Calculated properties

amorphous Ti56Zr32Al12 was studied in r²SCAN (remark: a learned potential made the glass; some cells are partly ordered), where its mass density ρ$_{m}$ equals 5.16 g/cm^3.